DFT results

formula; space group; case; functional; phonon thermal conductivity (κ_ph) [W/mK]; lattice thermal conductivity κ_pure of isotopically pure material [W/mK]; lattice thermal conductivity of a polycrystal with 100 nm grains [W/mK]; lattice thermal diffusivity α_L [mm²/s]; C_V per unit volume [MJ/(m³ K)]; anharmonic phonon line width in % of frequency (heat-capacity-weighted average)
tetragonal Ca3BN3; P4/mmm, #123; temperature: 600 K; DFT-r2SCAN; 4.7; 4.8; 4.0; 1.8; 2.57; 4.2